CsCoFeO₄ (#82)
functional: r2SCAN+U
volume: 19.8 Å^3/atom

Ti₃Si (#223)
functional: PBEsol
Allen–Dynes logarithmic average frequency: 19.7 meV
clean-limit London penetration depth: 73 nm
coherence length ξ of the defect-free superconductor: 7 nm
Fermi-surface variation of the superconducting energy gap Δ: 35 %
λep⟨(ħω)²⟩: 572 meV²

CuRh₂O₄ (#227)
functional: PBE
E_form: -0.66 eV atom⁻¹

Pt₅CdAs (#123)
functional: r2SCAN+rVV10
volumetric mass density: 17.06 g/cm3
decomposition energy ΔEd (compound minus competing phases): -14 meV per atom
cohesive energy per atom: 5.29 eV atom⁻¹
N(EF): 0.41 per eV per atom

Cs₂CdIBr₃ (#11)
functional: r2SCAN
volume: 44.2 Å^3/atom

Be3P2 (P42/nmc)
functional: r2SCAN
magnetic moment: 0.00 Bohr magnetons per atom

Gd₅Pd₂Bi (#140)
functional: r2SCAN
volumetric mass density: 9.25 g/cm3
decomposition energy ΔEd (compound minus competing phases): 27 meV per atom
cohesive energy per atom: 4.53 eV atom⁻¹
N(EF): 0.96 per eV per atom

CsNaO (P4/nmm)
functional: G0W0@r2SCAN (with r2SCAN's spin-orbit coupling added)
calculated lowest direct energy gap at the G0W0 level including spin–orbit interaction: 4.14 eV
calculated energy of the minimum direct gap above Eg in G₀W₀ with SO coupling: 0.03 eV